Simulation summary

When lithium nickel oxide (space group I4₁/a) is calculated with r2SCAN+U, the cell volume is 267.8 Å³, the number of formula units Z is 8 and the volume per atom is 8.370 Å³.

We ran r2SCAN on WSn₂O₆ (space group P4₂/mnm) and found that its conventional cell volume (18 atoms) is 219.2 Å³.

When BaScSi (space group P4/nmm) is calculated with r2SCAN+rVV10, the unit-cell volume is 173.4 Å³, the number of formula units Z is 2 and the volume per atom is 28.90 Å³.

When Rh₂SnAs (space group Pmn2₁) is calculated with r2SCAN+rVV10, the volume of the conventional unit cell is 133.8 Å³ and the number of atoms in the cell is 8.

We ran PET-OMAD-S (machine-learned potential) on NaCl-type tin arsenide and found that its unit cell volume is 186.2 Å³, its number of atoms in the cell is 8 and its volume per atom is 23.28 Å³.

We ran HSE06 on rutile-type zirconia and found that its unit cell volume is 76.50 Å³, its number of atoms in the cell is 6 and its volume per atom is 12.75 Å³.

When Mg2NbZn3 (space group P4/mmm) is calculated with BEEF-vdW, the unit-cell volume (Z = 1) is 103.7 Å³.

When Li₄BaSb₂ (space group R3̄m) is calculated with SevenNet-0+D3(BJ) (machine-learned potential), the conventional cell volume (hexagonal axes, 21 atoms) is 487.0 Å³.

We ran r2SCAN+rVV10 on Ac₅Sb₄Te (space group Immm) and found that its volume of the conventional unit cell is 769.4 Å³ and its number of formula units Z is 2.

We ran r2SCAN+rVV10 on Cs₄Zr₆BBr₁₇ (space group P4̄2₁m) and found that its unit cell volume (56 atoms) is 1812 Å³.

When Lu₂Rh₂Sb (space group Immm) is calculated with optB88-vdW, the cell volume is 204.1 Å³ and the number of atoms in the cell is 10.

When Ce₂NpN₂Se₂ (space group C2/m) is calculated with r2SCAN, the cell volume V is 305.6 Å³, the number of atoms in the cell is 14 and the volume per atom is 21.83 Å³.